Calculated properties

According to DFT-r2SCAN, a (0001)-oriented surface of Ni-Fe compound Ni3Fe [P63/mmc] (4.0 Å film) has an electron work function of 4.96 eV.